Calculations on Cs2SrSnCl6 (space group Fm-3m) with r²SCAN+rVV10 yield an E(VB) − E(VB−1) of 1.86 eV.
Calculations on orthorhombic N3 Pu1 U2 (space group Immm, #71) with r2SCAN yield a magnetic moment of 0.0 μ_B/atom.
With r²SCAN+U shifted to the HSE06 gap, we obtain for triclinic Cr1 O3 V1 (space group P-1, #2) a calculated onset–gap separation (E_onset − E_gap) of 0.01 eV, a direct absorption edge (α = 10 μm⁻¹) of 3.12 eV, a linear absorption coefficient (direct transitions, 589 nm) of 0.00 per μm and an ideal solar cell efficiency η (thickness L = 0.5 μm, direct absorption) of 9.9 %.
With r²SCAN+rVV10 with HSE06 band edges, we obtain for the cubic HfC (100)/rhombohedral CaPdF6 (11-20) interface (remark: this method failed a lab check: a barrier's change between two metals on one substrate) an electron barrier height of 0.63 eV and a hole barrier height of 3.81 eV.
With r2SCAN, we obtain for cubic Ba4 Bi3 La1 O12 (space group Im-3m, #229) a Fermi-level DOS projected onto Ba 5d orbitals (per eV per Ba atom) of 0.002, a Fermi-level DOS projected onto La 5d orbitals (per eV per La atom) of 0.12, a Fermi-level DOS projected onto La 4f orbitals (per eV per La atom) of 0.064, a Fermi-level DOS projected onto Bi 6s orbitals (per eV per Bi atom) of 0.30, a Fermi-level DOS projected onto Bi 6p orbitals (per eV per Bi atom) of 0.056 and a Fermi-level DOS projected onto O 2p orbitals (per eV per O atom) of 0.17.
Calculations on a neutral Mn vacancy in MnCO3 (space group P2/c) (40-atom cell, from the pure elements) with PBEsol (remark: not the ground state) yield a formation enthalpy of 1.7 eV.
Calculations on C14H14N4O6 (space group P-1) with GLLB-SC yield a calculated direct gap Eg,dir of 4.208 eV.
Calculations on B2 CoFe (space group Pm-3m, #221) (+2.4% biaxial strain in the (110) plane) with MEAM (force field) yield a wavenumber of the lowest-lying optical phonon at the Brillouin zone centre (negative if imaginary) of 243.2 1/cm.
Calculations on monoclinic Si4 Ti1 Zr3 (space group Pm, #6) with r2SCAN yield a B0 of 149 GPa.
Calculations on trigonal As2 Cr1 Hf1 (space group P-3m1, #164) with r²SCAN with spin–orbit coupling yield a magnetic anisotropy constant K of 1.85 MJ/m³ and an E_MAE of 0.86 meV per magnetic atom.
With HSE06, we obtain for bismuth substituting for arsenic in tetragonal As1 Cu3 Te4 (space group I-42m, #121) (1 in 4) a substitutional energy of 0.1 eV.
With r2SCAN, we obtain for tetragonal Ba8 Cu1 O24 W3 Y4 (space group I4/mmm, #139) a magnetic moment of 0.0 μ_B/atom.
Calculations on the (100) surface plane of orthorhombic Cd2 Cl7 Na3 (space group Cmc21, #36) with r2SCAN yield a γ_surf of 0.2 J m⁻².
With r2SCAN, we obtain for Rh2ZnIn (space group P4/mmm) a stiffness matrix element C11 of 303 GPa, a stiffness matrix element C12 of 94.8 GPa, a stiffness matrix element C13 of 145 GPa, a stiffness matrix element C33 of 257 GPa, a stiffness matrix element C44 of 106 GPa and a stiffness matrix element C66 of 55.9 GPa.
With r2SCAN, we obtain for tetragonal Al1 La2 Ni3 Si4 (space group P-4m2, #115) a real part of the dielectric function at 633 nm of 3.0 and an absorptive part ε2 of the complex permittivity for 633 nm light of 16.
Calculations on hexagonal B2 Ce1 Fe3 (space group P6/mmm, #191) with SOGGA yield a magnetic moment of 0.1 μ_B/atom.
Calculations on monoclinic Mo1 O7 Se1 Zn2 (space group P21, #4) with r2SCAN yield an EFG tensor eigenvalue Vzz for Mo of 3.86 ×10²¹ V/m², a (Vxx − Vyy)/Vzz at the Mo site of 0.89, a magnitude of CQ(Mo) of 2.05 MHz, a highest ν_NQR(Mo) of 0.552 MHz, an EFG tensor eigenvalue Vzz for Se of -35.5 ×10²¹ V/m² and a (Vxx − Vyy)/Vzz at the Se site of 0.05.
With r2SCAN, we obtain for monoclinic Mo1 W2 (space group C2/m, #12) an unscreened Drude plasma energy of 7.46 eV, a lowest bulk plasmon energy of 10.58 eV, a solar absorptance of an opaque sample of 37 %, a visible light transmission (VLT) through a 10 nm film of 16 %, an energy width ΔE of the hyperbolic window of 0.00 eV and an avg. Im ε_inter for λ from 800 to 2500 nm of 21.
Calculations on ilmenite-type CaSnO3 (0001) deposited on cubic Si (110), lattice match 3 with r²SCAN+rVV10 with HSE06 band edges yield a VBO (CaSnO3 − Si) of -0.910 eV and a CBO (CaSnO3 − Si) of 2.78 eV.
Calculations on MoAs (space group P4/nmm) (on the lattice of MoSi) with PBEsol yield a basal-plane resistivity scaling figure of merit (ρ0λ) of 7.968 10⁻¹⁶ Ω m² and a ρλ along the c-axis of 10.76 10⁻¹⁶ Ω m².
With MACE-MPA-0 (machine-learned potential), we obtain for rhombohedral Ge4 S4 Sn1 Te1 (space group R3m, #160) (remark: doubtful: it relaxed to a cell whose proportions differ from the given one's by over 8%) a Hill shear modulus of 15.46 GPa, a Young's modulus (Voigt–Reuss–Hill average) of 40.65 GPa, an elastic modulus C11 of 78.49 GPa, an elastic modulus C12 of 29.78 GPa, an elastic modulus C13 of 28.46 GPa and an elastic modulus C33 of 33.51 GPa.
Calculations on tetragonal Mg1 Mn1 Sc2 (space group P4/mmm, #123) with r2SCAN yield a DOS at EF of 0.92 per eV per atom.
Calculations on rhombohedral Cu1 K2 P2 Rb3 (space group R-3m, #166) with GAM yield a Hill shear modulus of 7.86 GPa, a Young's modulus (Voigt–Reuss–Hill average) of 20.41 GPa, an elastic modulus C11 of 30.40 GPa, an elastic modulus C12 of 13.36 GPa, an elastic modulus C13 of 5.73 GPa and an elastic modulus C33 of 41.20 GPa.
Calculations on cubic Pt1 Rb2 (space group Fm-3m, #225) with PBEsol yield a low-frequency dielectric constant of 8.